Simulation summary

At the HSE06@PBE level, c-boron nitride (+3.6% uniaxial deformation along [001], cell otherwise fixed) shows a calculated energy band gap of 5.50 eV. When unstrained BN (cubic, F-43m) is measured, the band gap is 6.5 eV (300 K).
At the DFT-r2SCAN level, ZrTiN2 (R-3m) shows a crystal density of 6.42 g/cm3 and a total density of states (TDOS) at EF of 0.402 per eV per atom.
At the r2SCAN+rVV10 level, YAg2BiSe4 (C2/m) shows a crystal density of 7.15 g/cm3, an E_compound − E_competing phases of 24 meV per atom and a cohesive energy of the solid of 3.86 eV per atom.
At the r2SCAN+rVV10 level, BaCrSiS4 (I-4) shows a cell volume per atom of 24.5 Å^3/atom.
According to DFT-r2SCAN, KH3F4 (R3) has a maximum electromechanical coupling coefficient k_t² of 1.9 % and a piezoelectric coefficient e33 along the direction of its maximum of 0.12 C m⁻².
At the PBE force theorem, mean field level, K2NiF4 (I4/mmm) (transition: Néel) shows a MFA Néel temperature from force-theorem Jij of 533 K.
According to DFT-r2SCAN, FeCr3S6 (P31m) (remark: the magnetic order is undecided) has a largest site-resolved magnetic moment of 3.38 μB, a μ0M of 0.25 T and an E(lowest non-FM order) − E(FM) of -96 meV per magnetic atom.
At the DFT-PBE level, Li4Ru7As6 (Im-3m) shows a crystal density of 7.65 g/cm3, an E_compound − E_competing phases of 170 meV per atom, a cohesive energy of the solid of 4.47 eV per atom and a total density of states (TDOS) at EF of 0.58 per eV per atom.